DFT results

## Rb3LiPa2S6 (C2/m)
r²SCAN+rVV10 results
electron band mass: 3.40 mₑ

## tetragonal Cu4Al (I4/m)
r²SCAN results
atomic volume: 12 Å^3/atom

## o-HfO2 (Pca21), nearest-neighbor Sc_Hf–Mg_Hf pair
PBE0 results
remark: the host may rearrange around Mg_Hf(0)
binding energy of the complex for (Mg_Hf-Sc_Hf)^-1 formed from Mg_Hf^0 + Sc_Hf^-1 (positive means attraction): 0.83 eV

## monoclinic MoAu5P4 (P21/m)
r²SCAN+rVV10 results
total magnetic moment per atom: 0.0 Bohr magnetons per atom

## orthorhombic KLa2F7 (Cmmm)
GGA-PBEsol results
minimum optical phonon frequency ω_min at the Γ point (imaginary modes negative): -72.68 cm⁻¹
ε∞ (isotropic average): 2.196
mean long-wavelength refractive index: 1.482

## orthorhombic RbGd2Ag3Te5 (Cmcm)
r²SCAN+rVV10 results
electron occupation of the 4p subshell per rubidium atom: 6.0
Rb 4p-band center vs. VBM (occupied states): -11.42 eV
electron occupation of the 4d subshell per silver atom: 9.9
Ag 4d-band center vs. VBM (occupied states): -4.35 eV
electron occupation of the 5d subshell per gadolinium atom: 2.0
electron occupation of the 4f subshell per gadolinium atom: 7.1

## monoclinic Ag6AsPS8 (Pm)
PBE0 results
calculated direct band gap: 2.535 eV

## tetragonal FePtNi (I4mm)
r²SCAN results
minimum optical phonon frequency ω_min at the Γ point (imaginary modes negative): 127.6 cm⁻¹

## monoclinic KLaP4O12 (P21)
r²SCAN results
remark: without LO-TO splitting
maximum zone-center phonon frequency (no LO-TO splitting): 1321 cm⁻¹

## YTh2P3 (Immm)
r²SCAN results
total DOS at the Fermi energy calculated with SOC: 0.44 per eV per atom

## RbZn13 (Fm-3c)
r²SCAN results
unscreened Drude plasma energy: 3.47 eV
lowest plasmon energy: 10.84 eV
plasmonic figure of merit −ε′/ε″ at 633 nm: 0.44
total solar absorptance of an opaque surface: 30 %
VLT (10 nm film): 13 %
avg. Im ε_inter for λ from 800 to 2500 nm: 66

## H as an interstitial at the interface of Ti(0001) on 4H-SiC(0001), 3.05×10¹⁴ per cm²
HSE results
remark: the contact is strongly strained; the reference site may not be converged; an idealized interface; the same calculation in r2SCAN failed its lab check on Si and Ge
dopant segregation energy (interface minus Ti bulk): -0.12 eV